Computed values

r2SCAN gives Y3CoGa3Si2 [P-62m] a volume of the conventional unit cell of 167.5 Å³ and a number of formula units Z of 1. SCAN gives Hf2Zr3TaN6 [P3m1] a volume of the conventional unit cell of 138.1 Å³ and a number of formula units Z of 1. PET-OMAD-S (machine-learned potential) predicts that Ga2S3 [Fddd] has a volume of the conventional unit cell (80 atoms) of 1493 Å³. BLYP gives Mg2Zn3S3Se2 [Cm] a volume of the conventional unit cell of 484.5 Å³ and a number of formula units Z of 2. r2SCAN gives Mg2Hg5Se2Te5 [R3m] a volume of the conventional unit cell (hexagonal axes, Z = 3) of 1387 Å³. HSE06 predicts that InAl2P2Sb [Imm2] has a volume of the conventional unit cell of 297.1 Å³ and a number of formula units Z of 2. r2SCAN predicts that Ta2NbMo2Rh [I4/mmm] has a volume of the conventional unit cell (Z = 4) of 394.6 Å³. r2SCAN gives In8N4P2SbAs [Cm] a volume of the conventional unit cell (32 atoms) of 686.8 Å³. r2SCAN predicts that Tc2FeBe3 [P63/mmc] has a volume of the conventional unit cell (12 atoms) of 123.5 Å³ and a volume per atom of 10.29 Å³. PBE gives CuFeCr4S8 [F-43m] (remark: not the ground state) a volume of the conventional unit cell of 975.2 Å³, a number of formula units Z of 4 and a volume per atom of 17.42 Å³. PET-OMat-S (machine-learned potential) predicts that ScGaN2 [R-3m] has a volume of the conventional unit cell (hexagonal axes) of 256.0 Å³ and a number of formula units Z of 6. HSEsol predicts that chalcopyrite AgInS2 has a volume of the conventional unit cell (16 atoms) of 381.6 Å³. r2SCAN predicts that Sc2Al3Si2 [C2/m] has a volume of the conventional unit cell (Z = 2) of 236.8 Å³. HSE06 predicts that BaSnS3 [C2/m] has a volume of the conventional unit cell of 523.7 Å³ and a number of formula units Z of 4. r²SCAN+rVV10 predicts that AgGaI4 [P-42c] has a volume of the conventional unit cell of 454.8 Å³ and a number of atoms in the cell of 12. TM gives RbScMgBr6 [P312] a volume of the conventional unit cell of 309.1 Å³ and a number of atoms in the cell of 9. PBE predicts that NpOsGa [Imma] has a volume of the conventional unit cell of 213.1 Å³ and a number of formula units Z of 4. r2SCAN gives In3Ga3Sb2P4 [Cm] a volume of the conventional unit cell of 613.0 Å³ and a number of atoms in the cell of 24. PBEsol gives Rb2Cu2Mn2Te3S [C2] (remark: not the ground state) a volume of the conventional unit cell of 521.6 Å³, a number of formula units Z of 2 and a volume per atom of 26.08 Å³. r²SCAN+U+rVV10 gives MnV5Cl12 [P-3m1] a volume of the conventional unit cell of 788.4 Å³ and a number of atoms in the cell of 36. PBEsol predicts that Ba2SeTe [R-3m] has a volume of the conventional unit cell (hexagonal axes, 12 atoms) of 459.8 Å³. r2SCAN gives LuCu2ScO4 [P-3m1] a volume of the conventional unit cell (Z = 1) of 108.8 Å³. PET-OMat-S (machine-learned potential) predicts that In2Al2As3Bi [Pmm2] has a volume of the conventional unit cell (8 atoms) of 229.7 Å³ and a volume per atom of 28.71 Å³. PBEsol predicts that SiGe [Pmma] has a volume of the conventional unit cell of 85.17 Å³ and a number of atoms in the cell of 4.